Computed values

formula  symmetry  system  functional  remark  result  lab value
AlNb4Sb2  I4/mcm, No. 140  -  r2SCAN  -  colour parameter L* 78; a* 0.00; CIELAB b* 1; CIELAB chroma C* 1  -
Ni3Al2  Fdd2  -  r2SCAN  -  spectral extent of optical hyperbolicity 0.00 eV; average interband contribution to Im(ε) in the 800–2500 nm range 39  -
CsF6PdSr  Imma, No. 74  -  r2SCAN  -  density-of-states mass of conduction electrons 5.5 m_0; N_c at 300 K 3.2e+20 cm^-3; separation between the lowest conduction band and the next one of the same spin 0.00 eV; hole mass 3.0 m_0; m_dh* 11 m_0; effective valence band density of states (300 K) 8.7e+20 cm^-3  -
Ca6Co3O12Rh  P-1, No. 2  -  r2SCAN+U  -  24 component of the elastic stiffness tensor in Voigt notation 8.9 GPa; 25 component of the elastic stiffness tensor in Voigt notation 12.3 GPa; 26 component of the elastic stiffness tensor in Voigt notation -1.5 GPa; 34 component of the elastic stiffness tensor in Voigt notation 8.6 GPa; 35 component of the elastic stiffness tensor in Voigt notation 4.3 GPa; 36 component of the elastic stiffness tensor in Voigt notation 10.8 GPa  -
hexagonal C (0001)/tetragonal ZnSiAs2 (110)  -  -  r2SCAN+rVV10  this method failed a lab check: work of separation  work of separation (WoS) 0.249 J/m^2  -
titanium dioxide-II  -  biaxial ε_∥ = -1.5%, (001) plane  PBEsol  -  frequency of the lowest Γ-point optical mode (negative values denote imaginary frequencies) 150.8 cm-1; one-third of the trace of the high-frequency dielectric tensor 7.500; static refractive index n(0) averaged over directions 2.739  unstrained TiO2 (phase not stated): refractive index 2.555 (single crystal, at 690.7 nm, 298 K); unstrained TiO2 (rutile, P42/mnm): electronic permittivity 7.37 (weighted mean over directions)
N3Ta2Ti  P6_3/mmc, No. 194  -  r2SCAN  -  heat of formation -1.25 eV/atom  -
AuKSe  Cmcm, No. 63  free holes  r2SCAN with spin–orbit coupling  -  maximum power factor per unit relaxation time (PF/τ) at 300 K 8.5 ×10¹⁰ W/(m K² s); maximum power factor per unit relaxation time (PF/τ) at 600 K 21 ×10¹⁰ W/(m K² s); maximum power factor per unit relaxation time (PF/τ) at 900 K 31 ×10¹⁰ W/(m K² s)  -